Computed values

crystal; symmetry; functional; lowest zone-centre optic mode frequency (negative when imaginary) [cm⁻¹]
orthorhombic Sr2PdSe3; Immm; SevenNet-l3i5 (machine-learned potential); -25.77